DFT results

GaN(0001)A (P63mc) covered by Ni(111) (Fm-3m) by r²SCAN+rVV10 (remark: this method failed a lab check: work of separation) → ideal work of separation 3.46 J m-2
TaN(100) (Fm-3m) covered by Sn(110) (I41/amd) by r²SCAN+rVV10 → ideal work of separation 1.40 J m-2, shortest distance across the interface 2.92 angstrom, work function of Sn minus that of TaN 1.42 eV
BaAl2O4(0001) (P6322) covered by Ti(0001) (P63/mmc) by r²SCAN+rVV10 (remark: this method failed a lab check: work of separation) → ideal work of separation 2.50 J m-2
Au(111)/HfGeO4(112) by r²SCAN+rVV10 (remark: this method failed a lab check: a work of adhesion's change between two substrates) → ideal work of separation 1.01 J m-2, work of adhesion (limited to the metal's work of cohesion) 1.01 J m-2, contact angle θ 100 °